{"formula": "lanthanum nickel copper oxide La2NiCuO6", "sg": "R-3", "xc": "PBEsol+DMFT", "Sommerfeld coefficient γ [mJ/(mol K²)]": 17.95}
{"formula": "Lu3NiAl3Ge2", "sg": "P-62m", "xc": "PBEsol+DMFT", "Sommerfeld coefficient γ [mJ/(mol K²)]": 7.848}
{"formula": "zirconium tungsten niobium nitride ZrWNb2N4", "sg": "P3m1", "xc": "PBEsol+DMFT", "Sommerfeld coefficient γ [mJ/(mol K²)]": 11.896}
{"formula": "ZrMoSe3Te", "sg": "P3m1", "case": "-1% biaxial strain in the (0001) plane", "xc": "PBEsol+DMFT", "Sommerfeld coefficient γ [mJ/(mol K²)]": 5.412}
{"formula": "Ti2Cu5Pd", "sg": "I4/mmm", "xc": "PBEsol+DMFT", "Sommerfeld coefficient γ [mJ/(mol K²)]": 42.608}
{"formula": "CoNiCu2 intermetallic", "sg": "R-3m", "case": "(11-20) slab, 4.9 Å film", "xc": "PBEsol+DMFT", "Sommerfeld coefficient γ [mJ/(mol K²)]": 104.60}
{"formula": "Ti2V2SSe7", "sg": "P3m1", "xc": "PBEsol+DMFT", "Sommerfeld coefficient γ [mJ/(mol K²)]": 35.27}
{"formula": "TiAu4 intermetallic", "sg": "I4/m", "case": "-2% biaxial strain in the (001) plane", "xc": "PBEsol+DMFT", "Sommerfeld coefficient γ [mJ/(mol K²)]": 8.975}
{"formula": "ZrNb4Mn5", "sg": "P4/mmm", "case": "(110) surface, 4.3 Å film", "xc": "PBEsol+DMFT", "Sommerfeld coefficient γ [mJ/(mol K²)]": 80.59}
{"formula": "chromium aluminum oxide Cr6Al2O", "sg": "P-3m1", "xc": "PBEsol+DMFT", "Sommerfeld coefficient γ [mJ/(mol K²)]": 34.056}
{"formula": "TiCo5 intermetallic", "sg": "Cmmm", "xc": "PBEsol+DMFT", "Sommerfeld coefficient γ [mJ/(mol K²)]": 59.976}
{"formula": "Ni3PdAg intermetallic", "sg": "C2/c", "xc": "PBEsol+DMFT", "Sommerfeld coefficient γ [mJ/(mol K²)]": 132.50}